Computed values

Compound & Space group & Theory & Remark & Result \\
\hline
YIrAl$_4$ & Cmcm & r²SCAN & - & unit cell volume 437.5 Å³; number of formula units Z 4 \\
VMoF6 & R-3 & HSE06 & - & unit cell volume (hexagonal axes, 24 atoms) 337.3 Å³ \\
Tl$_2$AgNpCl$_8$ & P2/m & r2SCAN+rVV10 & - & unit cell volume 360.4 Å³; number of atoms in the cell 12 \\
3R beta-CuCNS & - & rev-vdW-DF2 & - & unit cell volume (hexagonal axes) 206.2 Å³; number of formula units Z 3; volume per atom 17.18 Å³ \\
NaLaRuH$_6$ & F-43m & r²SCAN & - & unit cell volume (Z = 4) 387.7 Å³ \\
chalcopyrite zinc silicon arsenide & I-42d & r2SCAN+rVV10 & - & unit cell volume (16 atoms) 339.8 Å³ \\
Cu$_5$GaAl$_4$ & P4/mmm & PET-OMat-S (machine-learned potential) & - & unit cell volume 134.4 Å³; number of formula units Z 1 \\
HgInAs & C2/m & MACE-MPA-0 (machine-learned potential) & doubtful & unit cell volume 309.1 Å³; number of atoms in the cell 12 \\
La$_3$Mn$_5$TiO$_{14}$ & P321 & PBE+U & - & unit cell volume 318.3 Å³; number of atoms in the cell 23; volume per atom 13.84 Å³ \\
LaRuZn$_3$ & P2$_1$/m & r²SCAN & - & unit cell volume 179.3 Å³; number of atoms in the cell 10; volume per atom 17.93 Å³ \\
PbSnSSe & Pmm2 & PBE & - & unit cell volume 110.5 Å³; number of formula units Z 1; volume per atom 27.63 Å³ \\
Co4Nb2O9 & P-3c1 & r2SCAN+U & - & unit cell volume 327.9 Å³; number of atoms in the cell 30 \\